Computed values

Ba5SSe4 (Immm) by r2SCAN → lowest optical phonon frequency at Γ (imaginary shown as negative) 51.62 1/cm, directionally averaged linear coefficient of thermal expansion (CTE) at room temperature 13.16 ×10⁻⁶ K⁻¹, Gruneisen gamma at room temperature 1.400, CP(T = 300 K) 248.0 J/(mol K), entropy S at T = 298.15 K 447.4 J/(mol K)
orthorhombic Zr3Ni2Ga6 (Pmmn) by r2SCAN → E_hull 63 meV/atom, cohesive energy 4.52 eV/atom, electronic density of states at the Fermi level N(EF) 0.38 per eV per atom, unrenormalized Sommerfeld coefficient γ0 9.8 mJ/(mol K²), crystallographic density Dx 7.62 g/cm^3
hexagonal YRu3B2 (P6/mmm), element: Y by a learned potential, harmonic, on a structure that the potential relaxed and DFT didn't → upper-to-lower edge frequency ratio of the lowest phonon band gap (machine-learning potential, 1 if no gap) 1.08, vibrational zero-point energy calculated with a machine learning force field 50.2 meV/atom, MLIP vibrational entropy S_vib at 298 K 157.2 J/(mol K), average vibrational frequency of Y from a machine-learning potential 128 1/cm, √⟨u²⟩ per Cartesian direction for Y at T = 298 K (machine-learned force field) 0.103 angstrom
orthorhombic Mn2Pd8Te (Immm) by r2SCAN → E_hull 72 meV/atom, cohesive energy 4.08 eV/atom, electronic density of states at the Fermi level N(EF) 0.36 per eV per atom, unrenormalized Sommerfeld coefficient γ0 9.3 mJ/(mol K²), crystallographic density Dx 10.13 g/cm^3, DFT+SOC formation energy -0.293 eV/atom
tetragonal MoAgPt (I4mm) by PBEsol+DMFT → Sommerfeld constant 4.194 mJ/(mol K²)
monoclinic Y4Ni2Ga5 (P2/m) by r2SCAN → E_hull 167 meV/atom, cohesive energy 4.19 eV/atom, electronic density of states at the Fermi level N(EF) 0.60 per eV per atom, unrenormalized Sommerfeld coefficient γ0 15.6 mJ/(mol K²), crystallographic density Dx 6.14 g/cm^3
MnFeOTe (P21/m) by r2SCAN → E_hull 89 meV/atom, cohesive energy 4.20 eV/atom, electronic density of states at the Fermi level N(EF) 0.28 per eV per atom, unrenormalized Sommerfeld coefficient γ0 2.60 mJ/(mol K²), crystallographic density Dx 5.55 g/cm^3, DFT+SOC formation energy -0.944 eV/atom
orthorhombic MgCu2Al5 (Immm) by r2SCAN → E_hull 85 meV/atom, cohesive energy 3.52 eV/atom, electronic density of states at the Fermi level N(EF) 0.25 per eV per atom, unrenormalized Sommerfeld coefficient γ0 4.72 mJ/(mol K²), crystallographic density Dx 3.86 g/cm^3
orthorhombic RuIr3 (Pmmm) by PBEsol+DMFT → Sommerfeld constant 8.884 mJ/(mol K²)
tetragonal La3V2N6 (I4/mmm) by r2SCAN → E_hull 0.0 meV/atom, cohesive energy 6.07 eV/atom, electronic density of states at the Fermi level N(EF) 0.25 per eV per atom, unrenormalized Sommerfeld coefficient γ0 6.5 mJ/(mol K²), crystallographic density Dx 6.58 g/cm^3
Rb3W2Si2N8 (P-4m2) by r2SCAN, harmonic → upper-to-lower edge frequency ratio of the lowest phonon band gap (r2SCAN, 1 if no gap) 1.22, r2SCAN ZPE 71.8 meV/atom, r2SCAN phonon entropy Sph(298 K) 381 J/(mol K)
monoclinic Mn2Hf3Si4 (C2/m) by PBEsol+DMFT → Sommerfeld constant 14.445 mJ/(mol K²)